DFT results

Calculations on Heusler TiRu2Si with r2SCAN yield an energy of cohesion of 6.44 eV/atom.
With r2SCAN, we obtain for Rb4Ge(P2Se6)2 (space group Pca21) an energy of cohesion of 3.09 eV/atom.